Calculated properties

Compound  Space group  System  Functional  Result
As1 Ca1 Pd2 Si1  #107  -  r2SCAN meta-GGA  Si–As nearest-neighbor distance 2.36 angstrom; Pd–Si nearest-neighbor distance 2.42 angstrom; Ca–As nearest-neighbor distance 3.16 angstrom
As1 Bi1 Ca2 O6  #36  at 600 kelvin  r2SCAN meta-GGA  frequency ω at which the normalized cumulative κ<sub>L</sub> of 100 nm grains reaches 50% 49 cm⁻¹; frequency ω at which the normalized cumulative κ<sub>L</sub> of 100 nm grains reaches 90% 360 cm⁻¹
Sr2HfSnO6  P21/c  electrons  r²SCAN + SOC  maximum power factor divided by relaxation time at 300 K with a Seebeck coefficient magnitude of at least 100 μV/K 3.3 ×10¹⁰ W/(m K² s)
Hf1 Ir1 Mo1 Nb1  #216  -  r2SCAN meta-GGA  K<sub>0</sub> 229 GPa
Ta1 W3  #10  -  r2SCAN meta-GGA  critical temperature for superconductivity with Coulomb parameter μ* = 0.10 0.00 K; critical temperature for superconductivity with Coulomb parameter μ* = 0.16 0.00 K
C<sub>14</sub>H<sub>10</sub>N<sub>2</sub>O  #2  -  r²SCAN+rVV10 shifted to the HSE06 gap  direct absorption onset at α = 1 μm⁻¹ 3.69 eV; theoretical absorption onset relative to the band gap 0.03 eV; direct absorption onset at α = 10 μm⁻¹ 3.71 eV; absorption coefficient at 589 nm from direct transitions 0.00 per μm; limiting efficiency of a 0.5-micrometre-thick solar cell based on the direct absorption spectrum 0.6 %
Mg1 Sm1 Tl1  #189  -  HSE06 hybrid DFT  intrinsic S<sub>aa</sub>(300 K) 5 μV K⁻¹; intrinsic S<sub>aa</sub>(600 K) 6 μV K⁻¹; intrinsic S<sub>aa</sub>(900 K) -3 μV K⁻¹; undoped c-axis Seebeck coefficient at 300 K -25 μV K⁻¹; undoped c-axis Seebeck coefficient at 600 K -41 μV K⁻¹; undoped c-axis Seebeck coefficient at 900 K -36 μV K⁻¹
Ge2 O7 V2  #15  -  r²SCAN+U  Ge-projected mean phonon frequency 296 cm⁻¹; V-projected mean phonon frequency 311 cm⁻¹; O-projected mean phonon frequency 471 cm⁻¹